Calculated properties

Calculations on Pd2FeMn3 (P4/mmm, #123) with MACE-MPA-0 (machine-learned potential) yield a unit cell volume (6 atoms) of 84.09 Å³.
With SevenNet-l3i5+D3(BJ) (machine-learned potential), we obtain for SiSe2 (Ibam) a cell volume V of 317.3 Å³ and a number of formula units Z of 4.
With r2SCAN+rVV10, we obtain for Rh3WAs5 (P2_1/c, #14) a conventional cell volume of 1184 Å³ and a number of atoms in the cell of 72.
Calculations on AlPd12Mn3 (P4/mmm, #123) with r2SCAN yield a unit cell volume of 236.2 Å³ and a number of formula units Z of 1.
With PET-MAD-S 1.6 (machine-learned potential), we obtain for PdTi austenite a volume of the unit cell of 31.48 Å³ and a number of formula units Z of 1.
Calculations on Nb2TaP3 (Immm, #71) with PBE yield a volume of the unit cell (Z = 2) of 196.4 Å³ and a volume per atom of 16.37 Å³.
With GFN1-xTB (tight binding), we obtain for wurtzite indium(III) phosphide (P6_3mc, #186) a cell volume V of 106.8 Å³ and a number of formula units Z of 2.
Calculations on H3SI (R3m, #160) with r2SCAN+rVV10 yield a unit-cell volume (hexagonal axes, Z = 3) of 263.2 Å³ and a volume per atom of 17.55 Å³.
With BEEF-vdW, we obtain for tetraberyllium boride (P4/nmm, #129) a cell volume V (Z = 2) of 78.40 Å³.
Calculations on VTiTa2C3 (Cm, #8) with PET-OMat-S (machine-learned potential) yield a volume of the unit cell of 165.4 Å³ and a number of atoms in the cell of 14.
With PBEsol, we obtain for Zn2Cd6Se5Te3 (P3m1, #156) a cell volume V of 462.2 Å³ and a number of atoms in the cell of 16.
With r2SCAN, we obtain for NiHf2N2 (I4/mmm) a unit cell volume (Z = 2) of 116.8 Å³.
Calculations on Cs3CoI5 (Pnma) with r2SCAN+U+rVV10 yield a unit cell volume of 1658 Å³ and a number of atoms in the cell of 36.
Calculations on CoCuAg (P3m1, #156) with PBEsol (remark: not the ground state) yield a volume of the conventional unit cell of 38.92 Å³, a number of formula units Z of 1 and a volume per atom of 12.97 Å³.
With r2SCAN, we obtain for Zn3Mg17Nd3Sr3Li3 (R3m, #160) a unit-cell volume (hexagonal axes, 87 atoms) of 2177 Å³.
With SG4, we obtain for YLi2RbCl6 (R-3, #148) a unit-cell volume (hexagonal axes, Z = 3) of 867.5 Å³.
Calculations on potassium cyanide (R3m, #160) with PBEsol yield a unit cell volume (hexagonal axes) of 168.2 Å³, a number of formula units Z of 3 and a volume per atom of 18.69 Å³.
With r2SCAN, we obtain for Th2MgN3 (Immm, #71) a unit cell volume (Z = 2) of 182.0 Å³.
Calculations on V2TiSb (Ama2, #40) with r2SCAN yield a conventional cell volume (Z = 4) of 250.7 Å³ and a volume per atom of 15.67 Å³.
Calculations on rock-salt SrO (Fm-3m) with PBE+D3 yield a conventional cell volume of 137.6 Å³ and a number of formula units Z of 4.
Calculations on Fe4LaCe (F-43m, #216) with PBEsol (remark: doubtful) yield a unit cell volume of 368.0 Å³, a number of formula units Z of 4 and a volume per atom of 15.33 Å³.
Calculations on Cd2AgBO4 (I-42m, #121) with PET-OMat-S (machine-learned potential) yield a unit cell volume (Z = 2) of 207.4 Å³.
With PBEsol, we obtain for Zn4SiS6 (Cc, #9) a unit cell volume (44 atoms) of 844.4 Å³.
Calculations on TiSSe (P3m1, #156) with LDA yield a unit-cell volume (3 atoms) of 56.32 Å³.